wolframite-type gallium tantalate by HSE -> electronic contribution to the dielectric constant 4.36, optical refractive index 2.09, Δn 0.098, reflectance R (hν < Eg) 0.124, αe 8.02 Å³ per formula unit
Cd2TeSe (I-42d) by r2SCAN and r2SCAN+rVV10 -> electronic contribution to the dielectric constant 7.08, lattice contribution to the static dielectric constant 3.25, optical refractive index 2.66, Δn 0.009, reflectance R (hν < Eg) 0.206, αe 20.0 Å³ per formula unit